MoO3 [P-62m], interstitial H by the study of a defect in HSE06 (with r2SCAN's lattice and size correction) → interstitial H donor level below the CBM (HSE06) 0.46 eV, defect acceptor ionization energy EA − EV calculated with HSE06 2.91 eV, deepest defect transition level measured from the nearer of the VBM and CBM (HSE06) 0.46 eV, HSE06 formation energy of H_i⁺ at the VBM (H2 gas reference) -2.58 eV